Computed values

When CeHo3S6 [P21/m] is calculated with DFT (r2SCAN), the width of the fully spin-polarized energy window below the VBM is 0.84 eV and the energy separation between the spin-up and spin-down conduction band minima is 0.13 eV.
We ran r2SCAN+U+rVV10 on Rb2MnBr5 [I4mm] and found that its width of the fully spin-polarized energy window below the VBM is 0.35 eV and its energy separation between the spin-up and spin-down conduction band minima is 2.74 eV.
We ran r2SCAN+U on ZnMoF5 [P21/c] and found that its width of the fully spin-polarized energy window below the VBM is 2.35 eV and its energy separation between the spin-up and spin-down conduction band minima is 0.20 eV.
When CuZnPdF6 [C2/c] is calculated with r2SCAN+U, the width of the fully spin-polarized energy window below the VBM is 0.59 eV and the energy separation between the spin-up and spin-down conduction band minima is 0.25 eV.
We ran r2SCAN+rVV10 on K2CrNp2S6 [C2/m] and found that its width of the fully spin-polarized energy window below the VBM is 1.69 eV and its energy separation between the spin-up and spin-down conduction band minima is 0.81 eV.
We ran r2SCAN+U on V2O3F [Amm2] and found that its width of the fully spin-polarized energy window below the VBM is 1.78 eV and its energy separation between the spin-up and spin-down conduction band minima is 1.34 eV.
We ran r2SCAN+U on Ca3V10O25 [P1] and found that its width of the fully spin-polarized energy window below the VBM is 2.21 eV and its energy separation between the spin-up and spin-down conduction band minima is 0.37 eV.
When C36H34N2NiO6 [P-1] is calculated with r2SCAN+rVV10, the width of the fully spin-polarized energy window below the VBM is 0.00 eV and the energy separation between the spin-up and spin-down conduction band minima is 0.00 eV.
When SrFePuO6 [P-31c] is calculated with r2SCAN+U, the width of the fully spin-polarized energy window below the VBM is 0.33 eV and the energy separation between the spin-up and spin-down conduction band minima is 0.20 eV.
When Cu5FeO8 [F-43m] is calculated with r2SCAN+U, the width of the fully spin-polarized energy window below the VBM is 0.40 eV and the energy separation between the spin-up and spin-down conduction band minima is 1.91 eV.
We ran r2SCAN+rVV10 on Ba2CrS4 [Pnma] and found that its width of the fully spin-polarized energy window below the VBM is 0.98 eV and its energy separation between the spin-up and spin-down conduction band minima is 0.68 eV.
When Ce(IO3)3 [P21/c] is calculated with DFT (r2SCAN), the width of the fully spin-polarized energy window below the VBM is 3.01 eV and the energy separation between the spin-up and spin-down conduction band minima is 0.11 eV.
When RbUH2Br8 [P-1] is calculated with r2SCAN+rVV10, the width of the fully spin-polarized energy window below the VBM is 0.42 eV and the energy separation between the spin-up and spin-down conduction band minima is 0.39 eV.
We ran r2SCAN+U on CaSnVF6 [P-31c] and found that its width of the fully spin-polarized energy window below the VBM is 2.37 eV and its energy separation between the spin-up and spin-down conduction band minima is 0.10 eV.